Formula; Space group; System; Functional; Remark; Result
Ta2Sr4O9(10-10); P63/m; 2 Sr (out of Sr2Ta2) termination above 2 O, O, O, 2 Ta (out of Sr2Ta2) and 2 O, from the bulk band edges; HSE06; -; surface ionization potential (IP) 5.03 eV
2D heterostructure W0.5Mo0.5Te2/PtSeS; -; -; r²SCAN+rVV10; -; "interlayer adhesion energy 16.10 meV/Å²; vdW gap width 3.568 Å; interface dipole (ID) -0.223 eV"
PbNb2; I4/mmm; -; PBEsol+DMFT; -; "highest long-lived on-site d-electron moment in the paramagnetic (PM) phase 0.049 Bohr magnetons; largest instantaneous d-shell moment m_inst 1.752 Bohr magnetons; quasiparticle mass enhancement 1.119"
IrLa2Ge3; Fmmm; -; r²SCAN; -; "La 5d partial density of states at the Fermi level per eV per La atom 0.40; La 4f partial density of states at the Fermi level per eV per La atom 0.044; Ir 5d partial density of states at the Fermi level per eV per Ir atom 0.25; Ge 4s partial density of states at the Fermi level per eV per Ge atom 0.006; Ge 4p partial density of states at the Fermi level per eV per Ge atom 0.19"
HgAl2S4; I-4; electrons; HSE06 with spin–orbit coupling; -; "S at carrier concentration 1e+18 cm⁻³ and T = 300 K -330 uV/K; S at carrier concentration 1e+19 cm⁻³ and T = 300 K -149 uV/K; S at carrier concentration 1e+20 cm⁻³ and T = 300 K -41 uV/K"
amorphous Al2HfO5; -; H_{O}; HSE06; "this method missed its lab check; a learned potential made the glass; only 2 of 6 sites gave a value"; trap level σ over sites (vertical transition -1 → 0, energies from E_v) 0.54 eV
PdCoNa2O4; P2/m; -; HSE06; -; computed lowest direct bandgap 2.43 eV
CuTeSe3; P-1; -; r²SCAN+rVV10; -; average volume per atom 27.1 Å³/atom